formula, space group, theory, result
CoAgCu4, Pm, DFT-PBE, volume of the unit cell (Z = 1) 76.75 Å³
Cu2CdO4, I41/a, DFT-r2SCAN, volume of the unit cell (Z = 4) 298.5 Å³
Mo3ReS8, #187, PBE+D3(BJ), volume of the unit cell 206.0 Å³; number of atoms in the cell 12
HgNaTi, #129, DFT-r2SCAN, volume of the unit cell (Z = 2) 137.2 Å³
GaLiRhV, #216, DFT-r2SCAN, volume of the unit cell 207.8 Å³; number of atoms in the cell 16
CaSr, #123, DFT-r2SCAN, volume of the unit cell 99.24 Å³; number of formula units Z 1
BF4Rb, #216, r2SCAN+rVV10, volume of the unit cell (24 atoms) 382.1 Å³
AgTiZn, #187, SevenNet-0 (machine-learned potential), volume of the unit cell 49.58 Å³; number of atoms in the cell 3
HfSe4Ti, #31, DFT-PBEsol, volume of the unit cell 283.6 Å³; number of formula units Z 2
BaMgCu2V2O8, P-3, PET-OMAD-S (machine-learned potential), volume of the unit cell 170.6 Å³; number of atoms in the cell 14
AuGeSb, #156, SOGGA, volume of the unit cell 63.11 Å³; number of formula units Z 1
Al3Au5, #65, DFT-r2SCAN, volume of the unit cell 262.9 Å³; number of formula units Z 2
Nb2Sn3Pb, Fdd2, DFT-PBEsol, volume of the unit cell (48 atoms) 1072 Å³
CsRbS2SnTe, #12, r2SCAN+rVV10, volume of the unit cell (24 atoms) 888.7 Å³
GeI3Rb, #62, r2SCAN+rVV10, volume of the unit cell 760.0 Å³; number of atoms in the cell 20
AgClSb2Se3, #11, r2SCAN+rVV10, volume of the unit cell (14 atoms) 363.7 Å³; volume per atom 25.98 Å³